Calculated properties

Compound  Symmetry  Case  Functional  Electronic specific-heat coefficient γ [mJ/(mol K²)]  expt.
Zr₄RuPd  No. 123  -  PBEsol+DMFT  14.514  -
hcp nickel (Ni)  No. 194  +1.5% uniaxial strain parallel to [0001]  PBEsol+DMFT  26.70  unstrained Ni (Fm-3m): Sommerfeld coefficient 7.02 mJ/(mol K²) (low-temperature specific heat)
Ti2V2SiGe  I4mm  -  PBEsol+DMFT  9.282  -
Sc₂CrNi₉  No. 123  +1% uniaxial strain parallel to [001]  PBEsol+DMFT  50.90  -
Cr₄CP₃  No. 5  at p = 8 GPa  PBEsol+DMFT  15.208  -
Mn₃Pt  No. 221  -  PBEsol+DMFT  57.44  -
NbZr₂Zn₃  No. 123  -  PBEsol+DMFT  9.930  -
HfRuSi  No. 62  -  PBEsol+DMFT  2.295  -
IrCo₅  No. 189  under +2.4% shear between [11̄00] and [0001]  PBEsol+DMFT  68.10  -
MnFeSi₄  No. 123  -  PBEsol+DMFT  19.878  -
VSn₃S₅Se₃  No. 8  -  PBEsol+DMFT  47.18  -
TiW₂CrN₂  No. 99  -  PBEsol+DMFT  4.980  -
CoV  Pm-3m  -0.5% uniaxial strain along [110]  PBEsol+DMFT  25.38  -
Hf₄Fe₃Pt  No. 123  -  PBEsol+DMFT  13.656  -
ThCr2Si2-type ErFe2Ge2  I4/mmm  (100) surface, 3.9 Å film  PBEsol+DMFT  62.95  -
Hf₂MnRh  No. 123  -  PBEsol+DMFT  2.604  -